First-principles data

compound; symmetry; method; result
HfZrTi3N5; Imm2; RPBE; "conventional cell volume 217.4 Å³; number of atoms in the cell 20"
BiSc3Te2; R-3m; r²SCAN+D4; "conventional cell volume (hexagonal axes, 18 atoms) 466.9 Å³; volume per atom 25.94 Å³"
tetragonal CdAt2; P42/nmc, No. 137; r²SCAN+rVV10; "conventional cell volume (6 atoms) 261.0 Å³; volume per atom 43.50 Å³"
tetragonal Hf5ZrRh4Cu2; I4/mmm, No. 139; r²SCAN+rVV10; "conventional cell volume 406.3 Å³; number of atoms in the cell 24; volume per atom 16.93 Å³"
orthorhombic lead iodide; Pmma, No. 51; r²SCAN+rVV10; "conventional cell volume 523.2 Å³; number of atoms in the cell 12"
cubic Cd3PbSe4; Pm-3m, No. 221; HSEsol; "conventional cell volume (8 atoms) 189.5 Å³; volume per atom 23.69 Å³"
orthorhombic W2AlInO8; Pmmm, No. 47; PBEsol; "conventional cell volume 134.4 Å³; number of formula units Z 1"
orthorhombic silicon disulfide; Pnnm, No. 58; PET-MAD-S 1.6 (machine-learned potential); "conventional cell volume 104.5 Å³; number of atoms in the cell 6; volume per atom 17.42 Å³"
trigonal Ca2ErCu3; P3m1, No. 156; r²SCAN; "conventional cell volume 152.3 Å³; number of formula units Z 1; volume per atom 25.38 Å³"
Bi2O2Se; I4/mmm; r²SCAN; "conventional cell volume (10 atoms) 186.2 Å³; volume per atom 18.62 Å³"
palladium; -; AM05; "conventional cell volume 57.83 Å³; number of atoms in the cell 4"
hexagonal Ge2Sb2Te5; P-3m1; rVV10; "conventional cell volume 284.4 Å³; number of atoms in the cell 9"
trigonal Hf2ZrOs4Ir2Al2Si; P-3m1, No. 164; r²SCAN; "conventional cell volume 183.4 Å³; number of atoms in the cell 12; volume per atom 15.28 Å³"
SrCaSn2Te4; P2/m; HSE06; "conventional cell volume 272.3 Å³; number of formula units Z 1"
monoclinic CsZn2I5; C2, No. 5; HSE06; "conventional cell volume (16 atoms) 722.9 Å³; volume per atom 45.18 Å³"
trigonal Al35NbN36; P3m1, No. 156; r²SCAN; conventional cell volume (Z = 1) 757.4 Å³